| crystal | symmetry | case | theory | remark | surface electron affinity [eV] |
|---|---|---|---|---|---|
| (100) Ni4Hf3Sb4 surface | I-42m, no. 121 | outermost layer 2 Ni, subsurface Hf3Sb4, from the bulk band edges | DFT-r2SCAN | - | 3.57 |
| (10-1) GaP2O6F surface | C2/c, no. 15 | outermost layer PO, subsurface GaO4F, from the bulk band edges | DFT-HSE06 | - | 4.37 |
| (11-20) MgLiH3 surface | R-3, no. 148 | 9.9 Å thick film | DFT-HSE06 | - | 1.67 |
| (100) SnP2O3Cl8 surface | P-1, no. 2 | outermost layer Cl, subsurface Cl and Cl, from the bulk band edges | r2SCAN+rVV10 | - | 3.49 |
| (110) Na2UO5B surface | Cmcm, no. 63 | outermost layer O, subsurface U, from the bulk band edges | r2SCAN+U | - | 2.36 |
| (011) ZnSmCsTe3 surface | Cmcm, no. 63 | outermost layer Zn, subsurface 2 Te, from the bulk band edges | r2SCAN+rVV10 | 4f levels left out | 3.36 |
| (10-1) C16H20Cl2FeMnN6O2 surface | P-1, no. 2 | outermost layer 3 H, subsurface H, from the bulk band edges | DFT-HSE06 | - | 0.78 |
| (001) CaSrO2 surface | I4_1/amd, no. 141 | outermost layer O, subsurface SrCa, from the bulk band edges | DFT-r2SCAN | - | 0.09 |
| (001) SbOF3 surface | P-1, no. 2 | outermost layer F, subsurface F and SbF, from the bulk band edges | r2SCAN+rVV10 | - | 6.55 |
| (110) SrHN surface | I4mm, no. 107 | 13.2 Å thick film | HISS | - | 0.90 |
| (001) Al2CuAgS4 surface | I-42m, no. 121 | outermost layer Cu (out of AgCu), subsurface 2 S, from the bulk band edges | DFT-HSE06 | - | 3.07 |
| (001) AlGa3Cu4Se8 surface | P1, no. 1 | outermost layer Se, subsurface Ga, Se, Ga, Se, Cu, Se, Cu, Se and Ga, from the bulk band edges | DFT-HSE06 | - | 4.13 |